First-principles data

Calculations on AlPdZrLi (#216) with PBEsol yield a Hill-averaged shear modulus G<sub>H</sub> of 70.40 GPa, a Hill-averaged Young's modulus of 177.3 GPa, an elastic modulus C<sub>11</sub> of 181.4 GPa, an elastic modulus C<sub>12</sub> of 93.25 GPa and an elastic modulus C<sub>44</sub> of 96.32 GPa.